Computed values

We ran DFT-r2SCAN on Nb12B2N5 (Cm) (no spin) and found that its ρ_calc is 8.03 g/cm^3, its cohesion energy is 6.94 eV atom⁻¹ and its density of states at the Fermi energy is 0.378 per eV per atom.
When Hg8Cd7WTe8S8 (P1) is calculated with r²SCAN+rVV10, the ρ_calc is 6.72 g/cm^3, the energy relative to competing phases is 194 meV/atom and the cohesion energy is 2.42 eV atom⁻¹.
We ran rev-vdW-DF2 on VS₂ (vanadium sulfide) (R3̄m) and found that its ρ_calc is 3.774 g/cm^3, its average nearest-neighbor distance is 2.342 angstrom, its a-axis lattice constant is 3.162 angstrom, its c-axis lattice parameter is 35.09 angstrom and its ⟨d⟩ from the V site to its 6 NNs is 2.343 angstrom.
We ran r²SCAN+rVV10 on Pt₂CrSe₆ (platinum chromium selenide) (C2/m) and found that its ρ_calc is 7.79 g/cm^3.
When Si₀.₅₃Ca₀.₄₇O₁.₅₃ glass is calculated with r²SCAN+rVV10 (remark: a learned potential made the glass), the volumetric mass density is 2.794 g/cm^3, the Young's modulus E is 70.936 GPa, the ⟨CN_cation⟩ is 5.025, the average bond length is 2.064 angstrom and the formation energy relative to the pure elements is -3.197 eV atom⁻¹.
When LaYFe₁₀ intermetallic (Pmmm) is calculated with DFT-r2SCAN, the ρ_calc is 7.04 g/cm^3.
We ran DFT-r2SCAN on AlB (Cmcm) and found that its ρ_calc is 3.17 g/cm^3, its energy relative to competing phases is 189 meV/atom, its cohesion energy is 4.75 eV atom⁻¹ and its density of states at the Fermi energy is 0.28 per eV per atom.
When Ga₄Se₃ (gallium selenide) (Pnnm) is calculated with r²SCAN+rVV10, the ρ_calc is 5.41 g/cm^3, the energy relative to competing phases is 99 meV/atom and the cohesion energy is 3.37 eV atom⁻¹.
We ran DFT-r2SCAN on YNi12 (I4/mmm) and found that its ρ_calc is 8.56 g/cm^3.
We ran DFT-r2SCAN on SrCu4As2 (R-3m) and found that its ρ_calc is 6.93 g/cm^3, its energy relative to competing phases is 28 meV/atom, its cohesion energy is 3.71 eV atom⁻¹ and its density of states at the Fermi energy is 0.21 per eV per atom.
We ran r²SCAN+rVV10 on ZrAu₂AsP (P2₁/m) and found that its ρ_calc is 11.02 g/cm^3, its energy relative to competing phases is 48 meV/atom, its cohesion energy is 4.63 eV atom⁻¹ and its density of states at the Fermi energy is 0.22 per eV per atom.
We ran DFT-r2SCAN on V16CuGa7C8 (P-6m2) (no spin) and found that its ρ_calc is 6.46 g/cm^3, its cohesion energy is 5.54 eV atom⁻¹ and its density of states at the Fermi energy is 0.539 per eV per atom.